crystal, symmetry, theory, energy above the hull (EAH) [meV/atom], atomisation energy per atom [eV/atom], density of states at the Fermi level [per eV per atom], Sommerfeld constant without mass enhancement [mJ/(mol K²)], theoretical density [g/cm^3]
cubic CaAg5, "F-43m, cubic", DFT (r2SCAN), 12, 2.89, 0.38, 5.34, 8.05